We ran r²SCAN on Sr2Ag16In in R3m, no. 160 and found that its Ag–In nearest-neighbor distance is 2.78 Å, its closest Ag–Ag contact distance is 2.79 Å and its Sr–Ag nearest-neighbor distance is 3.40 Å.
When Ba2CdAsP in Cmc2_1, no. 36 is calculated with r2SCAN+rVV10, the Cd–As nearest-neighbor distance is 2.73 Å, the Cd–P nearest-neighbor distance is 2.79 Å and the Ba–As nearest-neighbor distance is 3.17 Å.
When Y4Ir7Ge6 in Im-3m, no. 229 is calculated with r²SCAN, the Ir–Ge nearest-neighbor distance is 2.58 Å and the Y–Ir nearest-neighbor distance is 2.96 Å.
When HoRh3B2 in P6/mmm, no. 191 is calculated with r²SCAN, the Rh–B nearest-neighbor distance is 2.20 Å and the Ho–B nearest-neighbor distance is 3.10 Å.
We ran r²SCAN on Mo4Ru in C2/m, no. 12 and found that its Mo–Ru nearest-neighbor distance is 2.69 Å and its closest Mo–Mo contact distance is 2.71 Å.
We ran r2SCAN+rVV10 on C12H36AgBiI12N4 in P-1, no. 2 and found that its N–H nearest-neighbor distance is 1.03 Å, its C–H nearest-neighbor distance is 1.09 Å, its C–I nearest-neighbor distance is 2.16 Å, its H–I nearest-neighbor distance is 2.62 Å, its Ag–I nearest-neighbor distance is 2.71 Å and its Bi–I nearest-neighbor distance is 3.08 Å.
We ran r²SCAN on Ca3In11 in Immm, no. 71 and found that its closest In–In contact distance is 2.83 Å and its Ca–In nearest-neighbor distance is 3.42 Å.
When BaSr2Ag3 in P4/mmm is calculated with r²SCAN, the Sr–Ag nearest-neighbor distance is 3.35 Å and the Ba–Ag nearest-neighbor distance is 3.55 Å.
We ran r²SCAN on Ni4Pt5 in I4/mmm, no. 139 and found that its Ni–Pt nearest-neighbor distance is 2.63 Å and its closest Pt–Pt contact distance is 2.63 Å.
When Ta3VGe2C2 in P3m1, no. 156 is calculated with r²SCAN, the V–C nearest-neighbor distance is 2.10 Å, the Ta–C nearest-neighbor distance is 2.19 Å, the V–Ge nearest-neighbor distance is 2.58 Å and the Ta–Ge nearest-neighbor distance is 2.70 Å.
When YPtGe2 in Cmcm, no. 63 is calculated with r²SCAN, the Pt–Ge nearest-neighbor distance is 2.42 Å and the Y–Ge nearest-neighbor distance is 3.17 Å.
We ran r²SCAN on BaCu4Ga2 in I4/mcm, no. 140 and found that its closest Cu–Cu contact distance is 2.40 Å, its Cu–Ga nearest-neighbor distance is 2.53 Å and its Ba–Cu nearest-neighbor distance is 3.19 Å.